Computed values

rock-salt ZrN in Fm-3m / r2SCAN+rVV10 / volume of the unit cell (8 atoms) 95.92 Å³
Cs2PtF6 in P-3m1 / r2SCAN / volume of the conventional unit cell (Z = 1) 168.5 Å³ / volume per atom 18.72 Å³
B8DyNi2Pa in Pmc21, No. 26 / r2SCAN / cell volume V (24 atoms) 233.3 Å³
MgZn2STe2 in Imm2 / LDA / conventional cell volume 312.0 Å³ / number of atoms in the cell 12
C5Si4V in P3m1, No. 156 / r2SCAN / cell volume (10 atoms) 106.0 Å³
CuMo4NbPt2 in P-4m2, No. 115 / PBEsol / unit cell volume 120.8 Å³ / number of atoms in the cell 8
m-O2Zr / PET-MAD-S 1.6 (machine-learned potential) / unit cell volume (Z = 4) 141.8 Å³ / volume per atom 11.82 Å³
Cd3Al3Sb3SO2 in Cm / MACE-MPA-0 (machine-learned potential) / conventional cell volume (Z = 2) 584.3 Å³ / volume per atom 24.35 Å³
Tm3Pd2In3 in P-62m / r2SCAN / unit-cell volume (8 atoms) 178.7 Å³
Bi4La3Pt3 in I-43d, No. 220 / PBEsol / unit cell volume 1032 Å³ / number of atoms in the cell 40
HfSe3Tl2 in P21/m, No. 11 / PET-MAD-S 1.6 (machine-learned potential) / unit cell volume 343.7 Å³ / number of atoms in the cell 12
ordered Ta1.5Nb0.5GeSe in C2, No. 5 / WC / unit cell volume (16 atoms) 280.5 Å³ / volume per atom 17.53 Å³
NO2SrTa in Ima2, No. 46 / r2SCAN / unit cell volume 263.1 Å³ / number of atoms in the cell 20
MoN3Nb2 in P-6m2, No. 187 / SevenNet-l3i5 (machine-learned potential) / volume of the unit cell (6 atoms) 65.56 Å³
ordered Sc0.4In0.4Al0.2N in R3m, No. 160 / PBEsol0 / unit cell volume (hexagonal axes) 328.3 Å³ / number of atoms in the cell 30
ordered Hf0.5Ti0.5O2 in P21/m, No. 11 / PBE / volume of the conventional unit cell (12 atoms) 131.6 Å³
Ni7O8 in P4/mmm / r2SCAN+U / cell volume 142.3 Å³ / number of atoms in the cell 15
Nb3SI3Br4 in P3m1 / rev-vdW-DF2 / cell volume (Z = 1) 304.8 Å³ / volume per atom 27.71 Å³
CrIr6Mo in P4/mmm, No. 123 / PBEsol / cell volume V 111.4 Å³ / number of formula units Z 1
BaHf6N9 in P2/m / r2SCAN / volume of the unit cell (16 atoms) 227.5 Å³
Ca2CuP3Zn2 in P63/mmc, No. 194 / PBE / unit-cell volume 304.8 Å³ / number of atoms in the cell 16
BiSbSe3 in Cm, No. 8 / PBE+D3(BJ) / volume of the conventional unit cell 535.8 Å³ / number of formula units Z 4 / volume per atom 26.79 Å³
Al3Cu in Pm-3m, No. 221 / PBEsol / unit cell volume 59.05 Å³ / number of formula units Z 1
AgScTe2 in I-42d, No. 122 / TM / volume of the unit cell (16 atoms) 530.6 Å³